First-principles data

Zr5Se4 [I4/m, No. 87] / DFT-r2SCAN / volume of the conventional unit cell (18 atoms): 400.2 Å³